{"compound": "lone Nb in HfO2 at Δμ(O) = −4.3 eV", "method": "HSE06", "defect relaxation energy for the first captured electron [eV]": 0.888, "optical depth of the first trapped electron [eV]": 2.95, "Eb [eV]": 0.000}